DFT results

[HSE06 hybrid DFT] PtS2 [R-3m], Pt vacancy: (+1/0) defect level above the top of the valence band = 0.68 eV, (+1/0) defect level below the bottom of the conduction band = 1.08 eV, (0/−1) defect level above the top of the valence band = 1.10 eV, (0/−1) defect level below the bottom of the conduction band = 0.66 eV, (−1/−2) defect level above the top of the valence band = 1.55 eV, (−1/−2) defect level below the bottom of the conduction band = 0.21 eV
[DD-RSH-CAM] triclinic CaBi6V4O20 [P-1], vacancy on the O sublattice (v_O), site 2i at 0.06 0.81 0.42 (remark: further charges may be stable): (+2/+1) defect level above the top of the valence band = 2.96 eV, (+1/0) defect level above the top of the valence band = 4.57 eV
[DD-RSH-CAM] rhombohedral Ba2SrWO6 [R-3], Sr-on-Ba antisite defect (Sr_Ba): (+2/0) defect level above the top of the valence band = 1.99 eV, (+2/0) defect level below the bottom of the conduction band = 3.76 eV
[r2SCAN with HSE06 band edges] tetragonal ordered ZnTe0.2Se0.8 [I-4m2], Li dopant on a Zn site (Li_Zn), site 4e at 0 0 0.4: (0/−1) defect level above the top of the valence band = 0.09 eV, (0/−1) defect level below the bottom of the conduction band = 1.98 eV
[r2SCAN with HSE06 band edges] monoclinic Sr6Y2Ga4O15 [C2], Zr dopant on an Y site (Zr_Y) (remark: further charges may be stable): (+1/−1) defect level above the top of the valence band = 4.28 eV, (+1/−1) defect level below the bottom of the conduction band = 0.95 eV
[r2SCAN with HSE06 band edges] LiN3 [C2/m], interstitial H: (+1/0) defect level above the top of the valence band = 2.08 eV, (+1/0) defect level below the bottom of the conduction band = 2.93 eV, (0/−1) defect level above the top of the valence band = 3.03 eV, (0/−1) defect level below the bottom of the conduction band = 1.99 eV
[r2SCAN with HSE06 band edges] rhombohedral Ba2NdSbO6 [R-3], W dopant on a Sb site (W_Sb) (remark: further charges may be stable; 4f levels left out): (0/−1) defect level above the top of the valence band = 4.60 eV, (0/−1) defect level below the bottom of the conduction band = 1.13 eV
[r2SCAN with HSE06 band edges] orthorhombic La2NBr2F [Ibam], O dopant on a F site (O_F) (remark: further charges may be stable): (0/−1) defect level above the top of the valence band = 0.81 eV, (0/−1) defect level below the bottom of the conduction band = 2.96 eV
[HSE06 hybrid DFT] tetragonal Sr2CaBN3 [P4/mmm], Be dopant on a B site (Be_B): (0/−1) defect level above the top of the valence band = 0.00 eV, (0/−1) defect level below the bottom of the conduction band = 1.70 eV
[HSE06 hybrid DFT] rhombohedral Zn3InGaO6 [R3m], vacancy on the Ga sublattice (V_Ga): (+1/−2) defect level above the top of the valence band = 0.94 eV, (+1/−2) defect level below the bottom of the conduction band = 1.85 eV, (−2/−3) defect level above the top of the valence band = 1.61 eV, (−2/−3) defect level below the bottom of the conduction band = 1.18 eV
[r2SCAN with HSE06 band edges] monoclinic ordered Ga0.75Al0.25N [Cm], O dopant on a N site (O_N), site 2a at 0.44 0 0.77 (remark: further charges may be stable): (+1/0) defect level above the top of the valence band = 3.69 eV, (+1/0) defect level below the bottom of the conduction band = 0.04 eV
[HSE06 hybrid DFT] orthorhombic SrCaSi [Pnma], P dopant on a Si site (P_Si) (remark: further charges may be stable): (+1/0) defect level above the top of the valence band = 0.86 eV, (+1/0) defect level below the bottom of the conduction band = 0.00 eV
[HSE06 hybrid DFT] zinc oxide (ZnO), Ir dopant on a Zn site (Ir_Zn): (+3/+2) defect level above the top of the valence band = 0.38 eV, (+3/+2) defect level below the bottom of the conduction band = 2.15 eV, (+1/0) defect level above the top of the valence band = 2.15 eV, (+1/0) defect level below the bottom of the conduction band = 0.38 eV
[HSE06 hybrid DFT] glassy N40O20Si40, Cl dopant on an O site (Cl_O), mean over sites (remark: this method failed its lab check in oxides; a learned potential made the glass): (+1/0) defect level above the top of the valence band = 3.13 eV, (+1/0) defect level below the bottom of the conduction band = 1.56 eV, (0/−1) defect level above the top of the valence band = 2.58 eV, (0/−1) defect level below the bottom of the conduction band = 2.11 eV, (+1/−1) defect level above the top of the valence band = 2.85 eV, (+1/−1) defect level below the bottom of the conduction band = 1.83 eV
[r2SCAN with HSE06 band edges] orthorhombic CaP4O11 [Cmce], N dopant on an O site (N_O), site 16g at 0.1 0.01 0.27: (0/−1) defect level above the top of the valence band = 2.56 eV, (0/−1) defect level below the bottom of the conduction band = 4.84 eV
[PBE0] beta-silicon nitride [P6_3/m], P–P complex (P_Si–P_Si) (remark: some electrons of P_Si–P_Si(-4) may be the host's own; P_Si–P_Si(-4) may not be converged; P_Si–P_Si(-6) may not be converged; some electrons of P_Si–P_Si(-6) may be the host's own): (−4/−6) defect level above the top of the valence band = 6.03 eV
[HSE06 hybrid DFT] tetragonal AgAl3As2Se2 [P-4m2], O dopant on an As site (O_As) (remark: further charges may be stable): (+1/−1) defect level above the top of the valence band = 1.27 eV, (+1/−1) defect level below the bottom of the conduction band = 0.79 eV
[r2SCAN with HSE06 band edges] orthorhombic MgHf2O5 [Cmcm], Al dopant on a Mg site (Al_Mg) (remark: further charges may be stable): (+1/0) defect level above the top of the valence band = 5.40 eV, (+1/0) defect level below the bottom of the conduction band = 1.05 eV
[HSE06 hybrid DFT] Ba4Hf3O10 [I4/mmm], interstitial O: (0/−2) defect level above the top of the valence band = 2.53 eV, (0/−2) defect level below the bottom of the conduction band = 2.66 eV
[HSE06 hybrid DFT] Na3DyCl6 [P21/c], Mg on Dy's site (remark: 4f levels left out): (+1/−1) defect level above the top of the valence band = 1.14 eV, (+1/−1) defect level below the bottom of the conduction band = 5.62 eV
[DD-RSH-CAM] bixbyite scandium oxide, Mg dopant on a Sc site (Mg_Sc), site 24d at 0.29 0 0.25 (remark: further charges may be stable): (+1/−1) defect level above the top of the valence band = 1.92 eV, (+1/−1) defect level below the bottom of the conduction band = 5.36 eV
[r2SCAN with HSE06 band edges] double perovskite Sr2CaMoO6, Li dopant on a Ca site (Li_Ca): (+1/0) defect level above the top of the valence band = 0.93 eV, (+1/0) defect level below the bottom of the conduction band = 2.85 eV, (0/−1) defect level above the top of the valence band = 1.13 eV, (0/−1) defect level below the bottom of the conduction band = 2.65 eV
[HSE06 hybrid DFT] tetragonal ordered In0.75Al0.25Sb [I-42m], Sn dopant on an In site (Sn_In), site 4d at 0 0.5 0.25: (+1/0) defect level above the top of the valence band = 0.83 eV, (+1/0) defect level below the bottom of the conduction band = 0.00 eV
[r2SCAN with HSE06 band edges] monoclinic Tb3ONSe2 [C2/m], Mg dopant on a Tb site (Mg_Tb), site 4i at 0.19 0 0.68 (remark: further charges may be stable; 4f levels left out): (0/−1) defect level above the top of the valence band = 0.57 eV, (0/−1) defect level below the bottom of the conduction band = 2.36 eV
[HSE06 hybrid DFT] orthorhombic LaTa3O9 [Pnma], native Ta interstitial (Ta_i): (+5/+3) defect level above the top of the valence band = 2.83 eV, (+5/+3) defect level below the bottom of the conduction band = 1.47 eV
[r2SCAN with HSE06 band edges] tetragonal SrCu2O2 [I4_1/amd], La dopant on a Sr site (La_Sr): (+1/−1) defect level above the top of the valence band = 3.04 eV, (+1/−1) defect level below the bottom of the conduction band = 0.15 eV
[r2SCAN with HSE06 band edges] Ag2TeO3 [P21/c], O vacancy, site 4e at 0.14 0.61 0.63 (remark: further charges may be stable; From another starting structure this defect rearranged the whole cell, so a lower form exists, its energies are upper limits, and its levels may be wrong): (+2/+1) defect level above the top of the valence band = 0.79 eV, (+2/+1) defect level below the bottom of the conduction band = 2.33 eV, (+1/0) defect level above the top of the valence band = 1.11 eV, (+1/0) defect level below the bottom of the conduction band = 2.00 eV
[HSE06 hybrid DFT] triclinic sodium metaphosphate (NaPO3) [P-1], vacancy on the O sublattice (V_O), site 2i at 0.13 0.73 0.51 (remark: further charges may be stable): (+2/0) defect level above the top of the valence band = 2.67 eV, (+2/0) defect level below the bottom of the conduction band = 4.53 eV
[r2SCAN with HSE06 band edges] anosovite-type tantalum(V) nitride, Ni dopant on a Ta site (Ni_Ta), site 8f at 0 0.13 0.56 (remark: further charges may be stable): (0/−1) defect level above the top of the valence band = 0.00 eV, (0/−1) defect level below the bottom of the conduction band = 2.23 eV, (−1/−2) defect level above the top of the valence band = 1.13 eV, (−1/−2) defect level below the bottom of the conduction band = 1.11 eV, (−2/−3) defect level above the top of the valence band = 1.39 eV, (−2/−3) defect level below the bottom of the conduction band = 0.85 eV
[HSE06 hybrid DFT] rhombohedral ordered LiTa0.25Nb0.75O3 [R3], W dopant on a Nb site (W_Nb), site 3a at 0 0 0.11: (+1/0) defect level above the top of the valence band = 4.16 eV, (+1/0) defect level below the bottom of the conduction band = 0.95 eV, (0/−1) defect level above the top of the valence band = 4.37 eV, (0/−1) defect level below the bottom of the conduction band = 0.74 eV
[r2SCAN+rVV10 with HSE06 band edges] monoclinic zinc metaarsenite (ZnAs2O4) [P2_1/c], H interstitial defect (H_i) (remark: further charges may be stable): (+1/−1) defect level above the top of the valence band = 3.33 eV, (+1/−1) defect level below the bottom of the conduction band = 1.51 eV
[DD-RSH-CAM] orthorhombic Th2Se5 [Pbcn], As dopant on a Se site (As_Se), site 8d at 0.13 0.39 0.12: (0/−1) defect level above the top of the valence band = 0.00 eV, (0/−1) defect level below the bottom of the conduction band = 1.27 eV